DFT results

CsOH·3H2O (P21/c); r2SCAN+rVV10 shifted to the HSE06 gap; refractive index extrapolated to infinite wavelength: 1.52; electronic contribution to the dielectric constant: 2.31; real refractive index (589 nm): 1.53; long-wavelength birefringence: 0.005; Δn at 589 nm: 0.005; Abbe number: 72
MgIn2Se4 (R-3m); r2SCAN+rVV10 shifted to the HSE06 gap; refractive index extrapolated to infinite wavelength: 2.54; electronic contribution to the dielectric constant: 6.47; real refractive index (589 nm): 2.78; long-wavelength birefringence: 0.218; Δn at 589 nm: 0.401; lowest photon energy with direct absorption coefficient α_dir ≥ 1 μm⁻¹: 1.92 eV
Li2CuI4 (P-42m); r2SCAN+rVV10 shifted to the HSE06 gap; refractive index extrapolated to infinite wavelength: 2.21; electronic contribution to the dielectric constant: 4.88; real refractive index (589 nm): 1.93; long-wavelength birefringence: 0.101; Δn at 589 nm: 0.105; lowest photon energy with direct absorption coefficient α_dir ≥ 1 μm⁻¹: 1.41 eV
Mn3(AsO4)2 (P21/c); r2SCAN+U shifted to the HSE06 gap; refractive index extrapolated to infinite wavelength: 1.79; electronic contribution to the dielectric constant: 3.22; real refractive index (589 nm): 1.82; long-wavelength birefringence: 0.022; Δn at 589 nm: 0.023; Abbe number: 37